formula & symmetry & theory & result \\
\hline
TlSiTe$_3$ & P$\bar{3}$1m, #162 & r2SCAN+rVV10 & density of states within about 0.2 eV of the Fermi level 0.288 states/eV per atom \\
TaSn$_2$Tl$_3$S$_6$ & C2/m, #12 & r2SCAN+rVV10 shifted to the HSE06 gap & refractive index at long wavelengths 3.84; electronic permittivity 14.8; refractive index at 589 nm 3.01; birefringence at long wavelengths 0.751; birefringence at 589 nm 1.540; onset of direct absorption at 1 per μm 1.05 eV \\